Computed values

* Cu2HgSiTe3Se [Cm], fluorine substituting for selenium (FSe), under the most favorable growth conditions for the defect: r2SCAN+rVV10 with HSE06 band edges E_f(q = +1, EF = E_VBM) 1.31 eV, E_f(q = 0, EF = E_VBM) 2.01 eV, E_f(q = -1, EF = E_VBM) 2.80 eV
* Ce2N2Se [P-3m1], (0001) slab, terminated by a half layer of Se over Ce, from the bulk band edges: HSE surface IP 6.8 eV
* monolayer TiS3 on PdTe2: r2SCAN+rVV10 unrelaxed work of adhesion 0.310 J/m2, monolayer–substrate separation 3.36 angstrom, contact work function 4.79 eV, vacuum-level shift ΔE_vac upon sheet adsorption 0.269 eV
* BaZn2GaGe [I4mm]: r²SCAN occupation n_4p per Ga atom 3.1, occupied Ga 4p band center relative to the Fermi level -2.41 eV, occupation n_4s per Ge atom 1.6, occupied Ge 4s band center relative to the Fermi level -8.35 eV, occupation n_4p per Ge atom 3.8, occupied Ge 4p band center relative to the Fermi level -2.46 eV